First-principles data

PdMn₂Te₆ in P3̄1m; r2SCAN+rVV10; plasma frequency ωp: 3.71 eV; rms Fermi velocity ⟨v_F²⟩^(1/2): 5.77 ×10⁵ m/s; ρ0λ product: 22.1 ×10⁻¹⁶ Ω m²; smallest intraband plasma frequency: 3.63 eV; largest principal plasma frequency: 3.85 eV; product of bulk resistivity and mean free path (ρ0λ) along the optimal axis: 20.9 ×10⁻¹⁶ Ω m²
Y3V2N6 in I4/mmm; r2SCAN; plasma frequency ωp: 2.82 eV; rms Fermi velocity ⟨v_F²⟩^(1/2): 4.03 ×10⁵ m/s; ρ0λ product: 28.2 ×10⁻¹⁶ Ω m²; smallest intraband plasma frequency: 1.04 eV; largest principal plasma frequency: 3.37 eV; product of bulk resistivity and mean free path (ρ0λ) along the optimal axis: 20.5 ×10⁻¹⁶ Ω m²